Simulation summary

molybdenum (Im-3m) / HSE06+D3 / elastic stiffness constant C33: 588 GPa / elastic stiffness constant C44: 135 GPa / elastic stiffness constant C66: 135 GPa [measured: C44 109 GPa (bcc, single crystal, 300 K)]
monoclinic copper germanium sulphide / DFT (PBEsol) / elastic stiffness constant C33: 146 GPa / elastic stiffness constant C44: 29.7 GPa / elastic stiffness constant C66: 42.0 GPa
antifluorite disodium sulfide / BEEF-vdW / elastic stiffness constant C33: 55.8 GPa / elastic stiffness constant C44: 19.3 GPa / elastic stiffness constant C66: 19.3 GPa [measured: C44 21.3 GPa (antifluorite)]
BaKSeCl (P4/mmm) / DFT (PBEsol) / elastic stiffness constant C33: 63.27 GPa / elastic stiffness constant C44: 10.02 GPa / isotropic Poisson ratio (VRH): 0.266 / vL (polycrystal): 3.766 km s⁻¹ / transverse wave speed cT in a polycrystalline solid: 2.125 km s⁻¹ / Debye temperature (elastic): 218.9 K
Ca4SbTe2Cl (I4/mmm) / DFT (PBEsol) / elastic stiffness constant C33: 64.27 GPa / elastic stiffness constant C44: 17.01 GPa / maximum zone-centre vibrational frequency of the computational cell: 191.5 1/cm / isotropic Poisson ratio (VRH): 0.240 / vL (polycrystal): 4.118 km s⁻¹ / transverse wave speed cT in a polycrystalline solid: 2.408 km s⁻¹
ScZrBi (I4/mmm) / DFT (PBEsol) / elastic stiffness constant C33: 159.9 GPa / elastic stiffness constant C44: 29.42 GPa / isotropic Poisson ratio (VRH): 0.323 / vL (polycrystal): 3.925 km s⁻¹ / transverse wave speed cT in a polycrystalline solid: 2.006 km s⁻¹ / Debye temperature (elastic): 234.1 K